Calculated properties

Formula  Functional  Electron barrier from the first layer into the second [eV]  Hole barrier from the first layer into the second [eV]  Calculated first layer's gap [eV]  Calculated second layer's gap [eV]
interface of CdTe0.0625S0.9375 with Cd0.0625Mg0.9375S0.4375Te0.5625 (substrate: ZnTe(001))  HSE06 with spin–orbit coupling  1.393  -0.317  1.698  2.774
interface of Ge with Ge0.59375Si0.40625 (substrate: Si0.34375Ge0.65625(001))  HSE06 with spin–orbit coupling  -0.180  0.397  0.697  0.914
interface of GaP with Al0.125Ga0.875As0.25P0.75 (substrate: GaP(001))  HSE06 with spin–orbit coupling  -0.070  -0.144  2.218  2.004
Cd0.1875Mg0.8125S/MgS on MgS(001)  HSE06 with spin–orbit coupling  0.403  0.248  3.888  4.539